Compound, Space group, Case, Functional, Result
BaAgZn, P63/mmc, -, DFT-r2SCAN, E_above_hull 19 meV/atom; cohesive energy per atom 2.38 eV atom⁻¹; total DOS at the Fermi energy 0.70 per eV per atom; γ_bare 4.95 mJ/(mol K²); ρ 5.95 g/cm^3
tetragonal Ti2NbSi, P4/mmm, -, DFT-r2SCAN, E_above_hull 74 meV/atom; cohesive energy per atom 5.58 eV atom⁻¹; total DOS at the Fermi energy 0.65 per eV per atom; γ_bare 6.16 mJ/(mol K²); ρ 5.73 g/cm^3
hexagonal Ta4VS8, P6_3/mmc, -, DFT-r2SCAN, E_above_hull 0.0 meV/atom; cohesive energy per atom 5.95 eV atom⁻¹; total DOS at the Fermi energy 0.32 per eV per atom; γ_bare 9.9 mJ/(mol K²); ρ 7.29 g/cm^3; ΔH_f (incl. SOC) -1.321 eV atom⁻¹
Sr3TiTa2O9, C2/m, -, r²SCAN+U, total DOS at the Fermi energy 0.14 per eV per atom; γ_bare 5.0 mJ/(mol K²); ρ 7.00 g/cm^3; ΔH_f (incl. SOC) -3.341 eV atom⁻¹
hexagonal Sc5ZrIn3, P6_3/mcm, -, DFT-r2SCAN, E_above_hull 0.0 meV/atom; cohesive energy per atom 4.13 eV atom⁻¹; total DOS at the Fermi energy 0.69 per eV per atom; γ_bare 14.58 mJ/(mol K²); ρ 5.32 g/cm^3
monoclinic La4RuPt, C2/c, -, DFT-r2SCAN, E_above_hull 41 meV/atom; cohesive energy per atom 5.19 eV atom⁻¹; total DOS at the Fermi energy 0.93 per eV per atom; γ_bare 13.20 mJ/(mol K²); ρ 7.35 g/cm^3; ΔH_f (incl. SOC) -0.565 eV atom⁻¹
monoclinic LaBiIn2Te4, P2/m, -, r²SCAN+rVV10, E_above_hull 113 meV/atom; cohesive energy per atom 3.49 eV atom⁻¹; total DOS at the Fermi energy 0.03 per eV per atom; γ_bare 0.56 mJ/(mol K²); ρ 6.47 g/cm^3; ΔH_f (incl. SOC) -0.704 eV atom⁻¹
cubic Ti2Co3RhIn2, Pn-3m, "double counting: fixed, bands: r2scan, kelvin: 600", r²SCAN+DMFT at 600 K with a fixed double counting, "smaller of the magnetic-ion shares of the valence and conduction band edge states in DMFT, taken as 0 when no gap exists or a wide band sets it 0.00 %; electronic heat capacity coefficient by DMFT 45.6 mJ/(mol K²)"